monoclinic Ho2OsGe2 (C2/m) by DFT-r2SCAN → states at the Fermi level per eV per atom of its element (Ho 5d) 0.62, states at the Fermi level per eV per atom of its element (Os 5d) 0.49, states at the Fermi level per eV per atom of its element (Ge 4s) 0.012, states at the Fermi level per eV per atom of its element (Ge 4p) 0.16
tetragonal Na2GeMoN4 (I-4), uniaxial strain ε = +0.8% along [001] by PET-OMat-S+D3(BJ) (machine-learned potential) → volume 14.1 Å³ per atom